First-principles data

According to PET-OMat-S (machine-learned potential), Cr5 Fe1 Se3 Te3 in P3m1, No. 156 has a conventional cell volume of 249.9 Å³ and a number of formula units Z of 1. At the optB88-vdW level, Re2 Se3 Te1 in P3m1, No. 156 shows a conventional cell volume of 136.4 Å³, a number of formula units Z of 1 and a volume per atom of 22.73 Å³. According to rVV10, S3 Te1 W2 in P3m1, No. 156 has a conventional cell volume of 122.1 Å³ and a number of formula units Z of 1. According to r2SCAN+U, F5 Fe2 Na1 O1 in Imm2, No. 44 has a conventional cell volume (18 atoms) of 226.8 Å³. According to PBE+U, RbNiSn3O8 (rubidium nickel tin oxide) in Cm, No. 8 has a conventional cell volume (26 atoms) of 357.5 Å³ and a volume per atom of 13.75 Å³. At the r²SCAN level, Nb2Mo3 in R-3m shows a conventional cell volume (hexagonal axes) of 247.4 Å³ and a number of atoms in the cell of 15. At the r²SCAN level, Sr2TiSnO6 (strontium titanium tin oxide) in Pmm2, No. 25 shows a conventional cell volume (10 atoms) of 127.2 Å³ and a volume per atom of 12.72 Å³. According to r²SCAN, Cs2LiPuF6 (cesium lithium plutonium fluoride) in Fm-3m, No. 225 has a conventional cell volume of 709.6 Å³ and a number of atoms in the cell of 40. According to r²SCAN, Au2Zn3 in I4/mmm has a conventional cell volume (Z = 2) of 154.5 Å³. At the r²SCAN level, MgHgSi2As4 in I-4 shows a conventional cell volume of 378.9 Å³ and a number of formula units Z of 2. At the MACE-MPA-0 (machine-learned potential) level, Pb2NbTaO6 (lead niobium tantalum oxide) in P4/mmm, No. 123 shows a conventional cell volume of 138.6 Å³ and a number of formula units Z of 1. According to HSE06+D3, C6H12Cl2HgN4S3 in P-1, No. 2 has a conventional cell volume (56 atoms) of 685.7 Å³. At the LDA level, Zr2MgIn in Pmmm shows a conventional cell volume (4 atoms) of 82.57 Å³. According to PBEsol, Se (selenium) in C2, No. 5 has a conventional cell volume of 143.3 Å³ and a number of atoms in the cell of 6. At the vdW-DF3-opt1 level, V5S4 (vanadium sulfide) in I4/m, No. 87 shows a conventional cell volume of 247.5 Å³ and a number of atoms in the cell of 18. According to HSE06, Bi1 O8 Se2 V1 in P21/c, No. 14 (remark: it relaxed far from the starting structure) has a conventional cell volume (Z = 8) of 1395 Å³. At the r2SCAN+U level, h-yttrium orthoferrite in P63/mmc, No. 194 shows a conventional cell volume (Z = 2) of 126.2 Å³ and a volume per atom of 12.62 Å³. According to r²SCAN, FeCoNi intermetallic in P4/mmm, No. 123 has a conventional cell volume (Z = 2) of 66.28 Å³ and a volume per atom of 11.05 Å³. According to rVV10, Pt2 Se5 Te3 V2 in P3m1, No. 156 has a conventional cell volume of 285.3 Å³ and a number of formula units Z of 1. According to r²SCAN, Cu1 Gd1 Ge24 H1 P5 Si32 in P1, No. 1 has a conventional cell volume (64 atoms) of 1331 Å³. According to r2SCAN+rVV10, C10Cl8 (octachloronaphthalene) in P21/c, No. 14 has a conventional cell volume (72 atoms) of 1233 Å³ and a volume per atom of 17.13 Å³. At the PET-OMAD-S (machine-learned potential) level, AgNaIn2Te4 (silver sodium indium telluride) in Amm2, No. 38 shows a conventional cell volume of 560.9 Å³ and a number of atoms in the cell of 16. At the r²SCAN level, Pb2SnO6 in C2/c shows a conventional cell volume of 471.2 Å³, a number of formula units Z of 4 and a volume per atom of 13.09 Å³. At the r2SCAN+SOC level, P1 Sb2 Sc4 Te1 in P4/mmm, No. 123 shows a conventional cell volume (Z = 1) of 190.2 Å³.